Simulation summary

Tb3NS3 (Pnma, No. 62) by HSE06 => volume of the conventional unit cell 593.6 Å³, number of atoms in the cell 28
Be3SO2 (Cmc2_1, No. 36) by r2SCAN => volume of the conventional unit cell 216.5 Å³, number of formula units Z 4
Ga3PAsSb (P3m1, No. 156) by LDA => volume of the conventional unit cell (6 atoms) 139.0 Å³
ordered Zr0.5Ti1.5Se3 (R-3, No. 148) by r2SCAN => volume of the conventional unit cell (hexagonal axes) 656.7 Å³, number of atoms in the cell 30
Sm12Ni27Sb20 (Pmm2, No. 25) by r2SCAN+rVV10 => volume of the conventional unit cell 1084 Å³, number of formula units Z 1
V5Al4 (I4/mmm, No. 139) by PBEsol => volume of the conventional unit cell (18 atoms) 250.5 Å³
InAlN2 (P3m1, No. 156) by PET-OMAD-S+D3(BJ) (machine-learned potential) => volume of the conventional unit cell 50.71 Å³, number of formula units Z 1
Ba2NiAgN (P4/mmm, No. 123) by WC => volume of the conventional unit cell (Z = 1) 115.4 Å³
GaAlO3 (Pmn2_1, No. 31) by MACE-MPA-0 (machine-learned potential) => volume of the conventional unit cell (Z = 2) 149.1 Å³, volume per atom 14.91 Å³
Si3C5 (Cm) by GFN1-xTB (tight binding) (remark: doubtful: it relaxed to a cell whose proportions differ from the given one's by over 8%) => volume of the conventional unit cell 171.1 Å³, number of atoms in the cell 16
Zr3NiSi3 (C2/m, No. 12) by r2SCAN => volume of the conventional unit cell 461.4 Å³, number of atoms in the cell 28
K2AuTaS4 (Fddd) by r2SCAN+rVV10 => volume of the conventional unit cell (64 atoms) 1703 Å³
ScZr2Ni2 (C2/m, No. 12) by r2SCAN => volume of the conventional unit cell 360.6 Å³, number of formula units Z 4
Pb2BiTaO6 (Amm2) by MACE-MPA-0 (machine-learned potential) => volume of the conventional unit cell (Z = 2) 351.4 Å³
MnCrF5 (C2/c, No. 15) by r2SCAN+U => volume of the conventional unit cell (Z = 4) 362.0 Å³
CaMgSn2N4 (R-3m, No. 166) by r2SCAN => volume of the conventional unit cell (hexagonal axes, 24 atoms) 291.1 Å³
Zr5Al2C3 (R-3m, No. 166) by HSEsol => volume of the conventional unit cell (hexagonal axes, Z = 3) 484.2 Å³
AlIn3 (I4/mmm, No. 139) by LDA => volume of the conventional unit cell 183.1 Å³, number of formula units Z 2
C8H18N10S2 (P-1, No. 2) by r2SCAN+rVV10 => volume of the conventional unit cell (Z = 1) 341.2 Å³, volume per atom 8.980 Å³
TiNi3Zn2 (P4/mmm, No. 123) by PBEsol => volume of the conventional unit cell 71.77 Å³, number of atoms in the cell 6
Sr2AsCl (R-3m, No. 166) by MACE-MPA-0 (machine-learned potential) => volume of the conventional unit cell (hexagonal axes, Z = 3) 385.9 Å³
BaSr3Bi2O (I4mm, No. 107) by r2SCAN+rVV10 => volume of the conventional unit cell 456.5 Å³, number of atoms in the cell 14
LiLa2ZnGa2 (P-6m2, No. 187) by PBE => volume of the conventional unit cell 144.9 Å³, number of atoms in the cell 6, volume per atom 24.15 Å³
Co3Pd (C2/m, No. 12) by MEAM (force field) => volume of the conventional unit cell 195.6 Å³, number of formula units Z 4
Sc3Ga2Al2N7 (R-3m, No. 166) by PET-OMat-S (machine-learned potential) => volume of the conventional unit cell (hexagonal axes, 42 atoms) 426.0 Å³
LiAlO2 (P63/mmc) by vdW-DF-C09 => volume of the conventional unit cell 80.03 Å³, number of atoms in the cell 8
Ca2AgAu3Ge4 (P-4m2) by r2SCAN => volume of the conventional unit cell 205.5 Å³, number of atoms in the cell 10, volume per atom 20.55 Å³
ordered CsCl0.2Br0.8 (I4/m, No. 87) by PET-OMat-S (machine-learned potential) => volume of the conventional unit cell (20 atoms) 987.8 Å³
β-cristobalite SiO2 (I-42d, No. 122) by PBEsol => volume of the conventional unit cell (12 atoms) 184.0 Å³
HgGa4As4S (R3m) by HSE06 => volume of the conventional unit cell (hexagonal axes) 701.7 Å³, number of formula units Z 3
In2Al2PSb3 (P-4m2, No. 115) by PBEsol => volume of the conventional unit cell 236.1 Å³, number of formula units Z 1, volume per atom 29.52 Å³
ordered ReAs1.5P2.5 (P1, No. 1) by HISS => volume of the conventional unit cell (10 atoms) 168.0 Å³